When Pb$_2$EuAtF$_5$ [P4/nmm] is calculated with r²SCAN, the magnetization is 0.46 T.
When Sc$_2$GeO$_5$ [C2/c] is calculated with r²SCAN, the static relative permittivity is 11.3.
We ran r²SCAN on La$_3$NS$_3$ [Pnma] and found that its b-axis electron effective mass is 0.49 mₑ, its conduction-band effective mass along c is 0.74 mₑ and its electron effective mass along the a axis is 0.77 mₑ.
We ran r²SCAN+rVV10 on Rb3Mg2USe6 [C2/m] and found that its maximum spin moment within an atomic sphere is 1.36 μB.
When Nb2NiIr [P4/mmm] is calculated with r²SCAN, the shear modulus is 82.7 GPa, the elastic modulus is 222 GPa, the transverse contraction ratio is 0.34, the mass density is 12.1 g/cm^3, the B is 237 GPa and the universal anisotropic index is 2.0.
We ran HSE12 on Ir$_4$Zn$_3$Si [I4/mmm] and found that its density of states N(E) averaged over approximately E$_F$ ± 0.4 eV is 0.186 states/eV per atom.
We ran r²SCAN+U on Ti3V2O9 [C2/c] (at 300 K) and found that its a-axis phonon thermal conductivity κ$_{ph}$ is 6.6 W/m·K, its κ$_L$ along b is 6.3 W/m·K and its LTC along the c-axis is 6.6 W/m·K.
When Mg3Pd [P63cm] is calculated with r²SCAN, the intensity reflection coefficient at 450 nm is 70 %, the intensity reflection coefficient at 550 nm is 70 %, the intensity reflection coefficient at 633 nm is 74 % and the intensity reflection coefficient at 650 nm is 74 %.
We ran r²SCAN on In$_5$AlAs$_6$ [P3m1] and found that its volume is 27.5 Å³ per atom.
We ran r²SCAN with spin–orbit coupling on electron transport in Cu$_3$AuS$_2$ [P1] (remark: The undoped crystal's own electrons and holes change the coefficient by 10 μV/K or more up to 10¹⁸ per cm³ at 600 K and up to 10¹⁹ at 900 K, and the second set's often at heavier doping and lower temperature too. Those values hang on the gap, and on giving electrons and holes the same relaxation time. r2SCAN usually makes a gap too narrow. HSE06 gives these bands a gap of 1.12 eV) and found that its thermopower S with 1e+18 carriers/cm³ at 900 K is -180 μV K⁻¹, its thermopower S with 1e+19 carriers/cm³ at 900 K is -343 μV K⁻¹, its thermopower S with 1e+20 carriers/cm³ at 900 K is -224 μV K⁻¹ and its thermopower S with 1e+21 carriers/cm³ at 900 K is -79 μV K⁻¹.
We ran PET-OMat-S (machine-learned potential) on the (100) surface of TaW4 [I4/m] (7.1 Å film) and found that its surface energy σ is 3.44 J/m².
We ran r²SCAN on Cu$_2$FeSiS$_4$ [I$\bar{4}$2m] (for T = 600 K) and found that its lattice component of thermal conductivity (κ$_l$) is 3.3 W/m·K, its phonon thermal conductivity of the isotopically pure crystal is 3.3 W/m·K, its κ$_{lat}$ (grain size 100 nm) is 2.0 W/m·K, its phononic thermal diffusivity is 1.5 mm²/s, its constant-volume volumetric heat capacity ρc_v is 2.24 MJ/(m³ K) and its heat-capacity-weighted mean anharmonic linewidth relative to frequency (%) is 5.1.
When TiIr2Ge [Fm-3m] (on the lattice of FeIr2Ge) is calculated with optB88-vdW+SOC, the density of states N(E) averaged over approximately E$_F$ ± 0.2 eV is 1.310 states/eV per atom.
When C$_{36}$H$_{30}$N$_4$ [P$\bar{1}$] is calculated with r²SCAN+rVV10, the shear modulus is 5.6 GPa, the elastic modulus is 14.3 GPa, the transverse contraction ratio is 0.27, the mass density is 1.30 g/cm^3, the B is 10.0 GPa and the universal anisotropic index is 2.1.
We ran r²SCAN on PtC$_2$O$_4$ [P2$_1$/c] and found that its hole eff. mass (directional harmonic avg.) is 1.577 mₑ and its median of the optical transition energies is 6.890 eV.
When NiRuPt$_6$ [C2/m] is calculated with r²SCAN, the partial DOS of Ni 3d states at E$_F$ per eV and Ni atom is 0.85, the partial DOS of Ru 4d states at E$_F$ per eV and Ru atom is 1.40 and the partial DOS of Pt 5d states at E$_F$ per eV and Pt atom is 0.97.